Calculated properties

At the r²SCAN level, Ti4CoNiP2 (Pm, monoclinic) shows an interband ε2 (3 eV) of 18 and an interband ε2 (5 eV) of 9.4.

According to r²SCAN, Zr5Al3S (P63/mcm, hexagonal) has a states at the Fermi level per eV per atom of its element (Zr 4d) of 0.84, a states at the Fermi level per eV per atom of its element (Al 3p) of 0.20 and a states at the Fermi level per eV per atom of its element (S 3p) of 0.065.

At the r2SCAN+U and HSE06 level, SrV4O10 (P-1, triclinic) shows a strongest infrared line of 513 cm-1, a strongest infrared line's intensity of 2658 km/mol, a total infrared intensity of 15472 km/mol and a highest polar longitudinal frequency of 1036 cm-1.

According to r²SCAN, RbAgO (I4/mmm, tetragonal) has an elastic constant (C11) of 49.9 GPa, an elastic constant (C12) of 23.6 GPa, an elastic constant (C13) of 15.3 GPa, an elastic constant (C33) of 54.0 GPa, an elastic constant (C44) of 7.0 GPa and an elastic constant (C66) of 16.1 GPa.

At the r²SCAN level, Ag3Au8In (P2/m, monoclinic) shows a states at the Fermi level per eV per atom of its element (Ag 4d) of 0.044, a states at the Fermi level per eV per atom of its element (Au 5d) of 0.082, a states at the Fermi level per eV per atom of its element (In 5s) of 0.13 and a states at the Fermi level per eV per atom of its element (In 5p) of 0.45.

According to r²SCAN, the (010) TbVB4 surface (Pbam, orthorhombic) (2 B termination above Tb) has a surface energy of 2.8 J/m2.

According to LDA, SrCaTiPtO6 (I-4, tetragonal) has a calculated band gap of 1.0 eV.

At the optPBE-vdW level, ordered CsLaTe0.5Se1.5 (P3m1, trigonal) shows a bulk modulus of 30 GPa.

At the r2SCAN with spin–orbit coupling level, hole transport in SrCuScTe2S (Cmcm, orthorhombic) (remark: The undoped crystal's own electrons and holes change the coefficient by 10 μV/K or more up to 10¹⁸ per cm³ at 600 K and up to 10¹⁹ at 900 K, and the second set's often at heavier doping and lower temperature too. Those values hang on the gap, and on giving electrons and holes the same relaxation time. r2SCAN usually makes a gap too narrow. HSE06 gives these bands a gap of 0.90 eV) shows a highest power factor over relaxation time (300 K) of 4.3 ×10¹⁰ W/(m K² s), a highest power factor over relaxation time (600 K) of 13 ×10¹⁰ W/(m K² s) and a highest power factor over relaxation time (900 K) of 25 ×10¹⁰ W/(m K² s).

According to r²SCAN, Sc3Ni2Al (Fd-3m, cubic) has a permittivity at 633 nm (ε1) of -4.9 and a permittivity at 633 nm (ε2) of 21.

According to r2SCAN+rVV10, C2H10AlN (P21/c) has an electrons per atom (filled shells, C 2p) of 3.2 and a band centre from the valence band top (filled shells, C 2p) of -4.88 eV.

At the r2SCAN+rVV10 level, BiCuP2Se6 (R-3) shows a hole mass (in the ab plane) of 1.8 m_e.

At the r2SCAN+rVV10 with HSE06 band edges level, V_Ge in LaInGeS4 (P21, monoclinic) (in the growth that favours it most) shows a formation energy with Fermi level at valence band top (charge +3) of 1.41 eV, a formation energy with Fermi level at valence band top (charge +2) of 1.40 eV, a formation energy with Fermi level at valence band top (charge +1) of 1.44 eV, a formation energy with Fermi level at valence band top (charge -1) of 1.96 eV, a formation energy with Fermi level at valence band top (charge -2) of 2.52 eV and a formation energy with Fermi level at valence band top (charge -3) of 5.38 eV.

At the r²SCAN level, the XPS Ga 2p signal of hexagonal InGaO3 (reference: gallium, in space group 64) shows a binding energy from the valence band top of 1115.40 eV, a binding energy shift of -1.00 eV, an initial state part of the shift of -3.11 eV and a screening part of the shift of 2.11 eV.

According to r²SCAN, InBPAs (R3m, rhombohedral) (on the lattice of GaBPAs) has a mean distance to the nearest neighbour of 2.106 Å and a mean distance from the In site to its 4 nearest neighbours of 2.407 Å.

At the r²SCAN level, La2MgRh2 (Immm, orthorhombic) shows an interband ε2 (0.5 eV) of 42, an interband ε2 (0.75 eV) of 35, an interband ε2 (1 eV) of 26, an interband ε2 (1.25 eV) of 18, an interband ε2 (1.5 eV) of 18 and an interband ε2 (2 eV) of 16.

At the LDA level, the (100) Sc2Cr2CSi2 surface (C2/m, monoclinic) (12.7 Å film) shows a density of states within about 0.2 eV of the Fermi level of 0.604 states/eV per atom, a spin polarisation near the Fermi level of 12.78 % and a largest spin moment on one atom of 2.804 μB.

According to r²SCAN, ErNi2Al3 (P6/mmm) has a mean Bader basin volume (Er) of 15.8 Å³, a mean Bader basin volume (Ni) of 23.0 Å³ and a mean Bader basin volume (Al) of 10.3 Å³.

According to EAM (force field), Fe5Co5PtNi (Imm2, orthorhombic) has a volume of 11 Å³/atom.

At the r2SCAN+rVV10 level, Ba2BSe4 (P21/m) shows an energy of formation of -1.4 eV/atom.

At the r²SCAN level, YHf2TaO8 (I-4m2, tetragonal) (remark: doubtful: two programs disagree under PBEsol) shows a hole mass (harmonic mean over directions) of 2.441 m_e.

According to r²SCAN, CaLaGaO4 (Pnma, orthorhombic) has a hole mass (along b) of 2.0 m_e, a hole mass (along c) of 7.6 m_e and a hole mass (along a) of 11 m_e.

At the r²SCAN level, NiPt3Zn (C2/m, monoclinic) shows a plasma frequency of 3.93 eV, a rms Fermi velocity of 3.44 ×10⁵ m/s, a resistivity times mean free path of 13.8 ×10⁻¹⁶ Ω m², a lowest plasma frequency of 3.50 eV, a highest plasma frequency of 4.31 eV and a resistivity times mean free path along best axis of 12.0 ×10⁻¹⁶ Ω m².

At the PET-OMAD-S (machine-learned potential) level, SrMo2Si2C (P4/mmm, tetragonal) (+3.6% shear strain between [100] and [001]) shows a lowest optical phonon at the zone centre (negative if imaginary) of 139.4 cm⁻¹.

At the r²SCAN level, Ag5PaS5 (C2/m, monoclinic) shows an electrons per atom (filled shells, Ag 4d) of 9.8, a band centre from the valence band top (filled shells, Ag 4d) of -3.86 eV, an electrons per atom (filled shells, Pa 6d) of 2.7, an electrons per atom (filled shells, Pa 5f) of 1.8, a band centre from the valence band top (filled shells, Pa 5f) of -1.95 eV and an electrons per atom (filled shells, S 3p) of 4.7.

At the r²SCAN level, Ba2Pd3Zn (Pmm2, orthorhombic) shows a bulk modulus of 53 GPa.

According to r²SCAN, Cs2ZnGe2O6 (C2221, orthorhombic) has a nearest neighbours (Ge–O) of 1.73 Å, a nearest neighbours (Zn–O) of 1.96 Å and a nearest neighbours (Cs–O) of 3.06 Å.

According to r2SCAN+rVV10, ordered Hg0.25Cd0.75Se (P-43m, cubic) has a shear modulus of 14 GPa and a Young's modulus of 38 GPa.

At the r2SCAN+rVV10 level, CsGdZnPo3 (Cmcm, orthorhombic) shows an energy above hull of 0.0 meV/atom, a cohesive energy of 3.39 eV/atom, a density of 7.14 g/cm³ and a formation energy with spin-orbit coupling of -0.951 eV/atom.

At the r2SCAN+rVV10 level, Fm-3m Ag(110) on C2/c LaNbO4(010) (remark: this method failed a lab check: work of separation) shows a work of separation of 0.631 J/m².

At the r2SCAN with HSE06 band edges level, P_N in Ta3N5 (Cmcm, orthorhombic) (site 8f at 0 0.31 0.07) (remark: further charges may be stable) shows a transition level above valence band (+4/0) of 1.77 eV and a transition level below conduction band (+4/0) of 0.46 eV.

According to HSE06, ordered MgI0.5Br1.5 (P-3m1, trigonal) has a calculated layer band gap of 5.57 eV.